First-principles data

When Heusler Fe$_{2}$MnSi ((001) plane strained biaxially by +1.5%) is calculated with PBEsol+DMFT, the highest long-lived on-site d-electron moment in the paramagnetic (PM) phase is 2.676 μ_B and the largest equal-time local magnetic moment of any d shell is 3.020 μ_B.

We ran PBEsol+DMFT on Cu$_{3}$BaO$_{4}$ (space group #223) and found that its highest long-lived on-site d-electron moment in the paramagnetic (PM) phase is 0.845 μ_B and its largest equal-time local magnetic moment of any d shell is 0.942 μ_B.

When Pd$_{3}$TeS$_{3}$Se$_{2}$ (space group #8) is calculated with PBEsol+DMFT, the highest long-lived on-site d-electron moment in the paramagnetic (PM) phase is 0.046 μ_B, the largest equal-time local magnetic moment of any d shell is 0.977 μ_B and the quasiparticle mass renormalisation is 1.034.

We ran PBEsol+DMFT on a (001) film of Pd4Ni (about 9 Å thick ({100} on the underlying cubic axes), with Au for the outermost Pd) and found that its highest long-lived on-site d-electron moment in the paramagnetic (PM) phase is 0.781 μ_B and its largest equal-time local magnetic moment of any d shell is 1.045 μ_B.